DFT results

As measured, unstrained InP (F-43m) has a band gap of 1.35 eV (300 K). We ran DFT-LDA on indium phosphide (InP) (ε_biax = +1.5% in the (001) plane, all other strains zero) and found that its calculated band gap is 0.2 eV.